First-principles data

r2SCAN run on Cs₃NaW₂O₈ (space group P3̄m1, no. 164) finished: EFG V_zz (Na) = -0.37 ×10²¹ V/m², Na-site field-gradient asymmetry parameter = 0.00, abs(C_Q) for Na = 0.935 MHz, maximum sodium nuclear quadrupole resonance (NQR) frequency = 0.468 MHz, EFG V_zz (W) = -5.62 ×10²¹ V/m², W-site field-gradient asymmetry parameter = 0.00
r2SCAN+rVV10 run on K₂Ag₂SnS₄ (space group P2/c, no. 13) finished: EFG V_zz (Ag) = -11.0 ×10²¹ V/m², Ag-site field-gradient asymmetry parameter = 0.82, EFG V_zz (Sn) = -5.22 ×10²¹ V/m², Sn-site field-gradient asymmetry parameter = 0.69
r2SCAN run on PbCuAsO₄ (space group P1̄, no. 2) finished: EFG V_zz (Pb) = -19.3 ×10²¹ V/m², Pb-site field-gradient asymmetry parameter = 0.50, EFG V_zz (Cu) = -9.22 ×10²¹ V/m², Cu-site field-gradient asymmetry parameter = 0.24, abs(C_Q) for Cu = 49.1 MHz, maximum copper nuclear quadrupole resonance (NQR) frequency = 24.8 MHz
r2SCAN+rVV10 run on KZnSb (space group P-6m2) finished: EFG V_zz (K) = -0.95 ×10²¹ V/m², K-site field-gradient asymmetry parameter = 0.00, abs(C_Q) for K = 1.39 MHz, maximum potassium nuclear quadrupole resonance (NQR) frequency = 0.696 MHz, EFG V_zz (Zn) = 11.2 ×10²¹ V/m², Zn-site field-gradient asymmetry parameter = 0.00
r2SCAN run on BaLaCu₂Si₂ (space group P3̄m1, no. 164) finished: EFG V_zz (Ba) = -15.4 ×10²¹ V/m², Ba-site field-gradient asymmetry parameter = 0.00, abs(C_Q) for Ba = 87.9 MHz, maximum barium nuclear quadrupole resonance (NQR) frequency = 44.0 MHz, EFG V_zz (La) = -3.95 ×10²¹ V/m², La-site field-gradient asymmetry parameter = 0.00
r2SCAN run on La₂MnVS₆ (space group P2₁/c, no. 14) finished: EFG V_zz (La) = 5.70 ×10²¹ V/m², La-site field-gradient asymmetry parameter = 0.99, abs(C_Q) for La = 28.4 MHz, maximum lanthanum nuclear quadrupole resonance (NQR) frequency = 5.44 MHz, EFG V_zz (Mn) = -0.87 ×10²¹ V/m², Mn-site field-gradient asymmetry parameter = 0.76
r2SCAN run on Mg2Pd3Cu (space group P-3m1) finished: EFG V_zz (Mg) = 0.12 ×10²¹ V/m², Mg-site field-gradient asymmetry parameter = 0.00, abs(C_Q) for Mg = 0.598 MHz, maximum magnesium nuclear quadrupole resonance (NQR) frequency = 0.179 MHz, EFG V_zz (Cu) = -0.29 ×10²¹ V/m², Cu-site field-gradient asymmetry parameter = 0.00
r2SCAN run on UCoGa₅ (space group P4/mmm, no. 123) finished: EFG V_zz (Co) = -1.68 ×10²¹ V/m², Co-site field-gradient asymmetry parameter = 0.00, abs(C_Q) for Co = 17.1 MHz, maximum cobalt nuclear quadrupole resonance (NQR) frequency = 3.66 MHz